Computed values

We ran r2SCAN+rVV10 on Ba4IrAu (space group No. 15) and found that its net spin magnetisation including spin-orbit coupling is 0.48 μB per formula unit.
We ran r²SCAN on La5Sn3C (space group No. 193) and found that its net spin magnetisation including spin-orbit coupling is 0.74 μB per formula unit.
We ran r²SCAN on KNa2ThF8 (space group I-4m2) and found that its net spin magnetisation including spin-orbit coupling is 0.96 μB per formula unit.
When Ba2MgRh4Sb3 (space group P-4m2) is calculated with r²SCAN, the net spin magnetisation including spin-orbit coupling is 0.75 μB per formula unit.
We ran r²SCAN on Hf6InBi (space group No. 200) and found that its net spin magnetisation including spin-orbit coupling is 0.42 μB per formula unit.
When Bi2MgInO6 (space group R3) is calculated with r²SCAN, the net spin magnetisation including spin-orbit coupling is 1.00 μB per formula unit.
When Mn3Ti3Sb2O16 (space group No. 1) is calculated with r2SCAN+U, the net spin magnetisation including spin-orbit coupling is 11.00 μB per formula unit.
We ran r2SCAN+rVV10 on La5Sn2NTe (space group No. 123) and found that its net spin magnetisation including spin-orbit coupling is 0.95 μB per formula unit.
We ran r²SCAN on Mn5Sb2 (space group No. 72) and found that its net spin magnetisation including spin-orbit coupling is 1.22 μB per formula unit.
When RbPu4O12 (space group No. 2) is calculated with r2SCAN+U, the net spin magnetisation including spin-orbit coupling is 6.65 μB per formula unit.